formula	space group	functional	result
La2NiScO6	P21/c	r2SCAN+U	largest on-site spin moment (sphere-integrated) 0.98 Bohr magnetons; ΔE (lowest non-altermagnetic order minus lowest altermagnetic order) -2.0 meV per magnetic atom
ZrNbCB	P4/mmm	WC	calculated VBM–CBM gap 0.0 eV